Computed values

Q: What does r²SCAN give for Ca2Mn12P7 (calcium manganese phosphide) (P-6)?
A: The resistivity times mean free path along worst axis is 57.7 ×10⁻¹⁶ Ω m² and the spin polarisation of current is -14 %.